DFT results

triclinic Ba4Zn3GeF16 in P1 by DFT-r2SCAN → compression modulus 51 GPa
orthorhombic palladium zirconium silicide (Pd2ZrSi) in Cmcm by DFT-r2SCAN → compression modulus 179 GPa
trigonal Al6NP4As in P3m1 by GFN1-xTB (tight binding) → compression modulus 71 GPa
tetragonal scandium platinum gold silicide (Sc2Pt3AuSi4) in P-4m2 by DFT-r2SCAN → compression modulus 164 GPa
trigonal Y-Cu-Ga compound Y2CuGa3 in P3m1 by DFT-r2SCAN → compression modulus 83 GPa
tetragonal Mn-Au compound MnAu4 in I4/m by DFT-r2SCAN → compression modulus 142 GPa
YGeSe in P4/nmm by DFT-r2SCAN → compression modulus 77 GPa
α-Hf by r2SCAN0 → compression modulus 117 GPa; vs experiment: bulk modulus = 108.85 GPa (298 K)